DFT results

Al4C2SeS (space group I-4), N on Se's site by r2SCAN with HSE06 band edges (remark: further charges may be stable) → E(-1/0) - E_VBM 0.42 eV, E_CBM - E(-1/0) 1.87 eV
2-manganese tetraphosphide (space group P-1) by DFT (r2SCAN) → C45 3.7 GPa, C46 8.5 GPa, C56 -2.5 GPa
Y3Pt7Cu2 (space group R-3m) by DFT (r2SCAN) → intensity reflection coefficient at 450 nm 61 %, intensity reflection coefficient at 550 nm 59 %, intensity reflection coefficient at 633 nm 59 %, intensity reflection coefficient at 650 nm 59 %
CuZnMo2O8 (space group P1) by r2SCAN shifted to the HSE06 gap → refractive index (589 nm, 32° from c) 1.94, principal refractive index at 589 nm (37° from b) 1.97, n(589 nm) at 41° from the a axis 1.98
RhSnSb (space group P21/c) by DFT (r2SCAN) → absorptive part of the interband relative permittivity at 3 eV 24, absorptive part of the interband relative permittivity at 5 eV 9.8
a-Sn0.54In0.46O1.77 by r2SCAN+rVV10 (remark: a learned potential made the glass) → minimum thermal conductivity at 300 K (Cahill-Pohl model) 0.92 W m⁻¹ K⁻¹, high-temperature minimum thermal conductivity (Cahill model) 1.0 W m⁻¹ K⁻¹, longitudinal elastic wave speed 5.09 km/s, transverse speed of sound 2.58 km/s
CaSbF5 (space group Cc), 121Sb Mössbauer spectrum by DFT (r2SCAN) → isomer shift (IS) at the Sb site relative to InSb -6.99 mm/s, antimony nuclear quadrupole coupling e²Qq 11.31 mm/s, principal EFG component Vzz at the Sb site -25.8 ×10²¹ V/m², quadrupole asymmetry parameter for antimony 0.38
Nd3WO6(BO3) (space group P63) by DFT (r2SCAN) → hole effective mass mh* in the (001) plane 14 m0, c-axis hole mass mh,c 2.1 m0